| Crystal | Symmetry | Theory | Result |
|---|---|---|---|
| Cu2Pd3 | P4/mmm | DFT-r2SCAN | conventional cell volume (10 atoms) 136.0 Å³ |
| Mg3HgSe4 | Cm | DFT-PBEsol | conventional cell volume 429.3 Å³; number of atoms in the cell 16; volume per atom 26.83 Å³ |
| Nd3AgSiS7 | P63 | r2SCAN+rVV10 | conventional cell volume 524.2 Å³; number of formula units Z 2 |
| Al2CuRu | P4/mmm | WC | conventional cell volume (Z = 1) 52.86 Å³; volume per atom 13.22 Å³ |
| Fe4MgCaO8 | R3m | DFT-PBE | conventional cell volume (hexagonal axes) 476.2 Å³; number of formula units Z 3 |
| FePbTeO6 | P312 | DFT-PBEsol | conventional cell volume (9 atoms) 119.6 Å³; volume per atom 13.29 Å³ |
| GaV | P4/mmm | DFT-r2SCAN | conventional cell volume 28.72 Å³; number of formula units Z 1; volume per atom 14.36 Å³ |
| Ca2ThI6 | P-3m1 | r2SCAN+rVV10 | conventional cell volume (18 atoms) 692.6 Å³ |